Calculated properties

## LaBi2RuO8 [Cmmm, No. 65]
r2SCAN meta-GGA results
unscreened plasma energy of free electrons: 2.43 eV
least unscreened plasma energy over polarisations: 1.91 eV
lowest plasmon: 1.41 eV
width of clear window above plasmon: 0.07 eV
sunlight absorbed by an opaque piece: 69 %
daylight through a 10 nm film: 58 %

## Sc2SiTe [R-3m]
PBEsol with spin–orbit coupling results
superconducting temperature at other mu star (0.10): 0.00 K
superconducting temperature at other mu star (0.16): 0.00 K

## Pd2AuTe3 [P-3m1, No. 164]
r2SCAN meta-GGA results
field gradient Vzz (Te): 19.5 ×10²¹ V/m²
field gradient's asymmetry (Te): 0.48

## Fe2OF3 [Amm2, No. 38]
r²SCAN+U results
effective density of valence states at 300 K: 1.4e+21 per cm³
distance to the next valence band of its spin: 2.46 eV
distance to the valence top of the other spin: 1.43 eV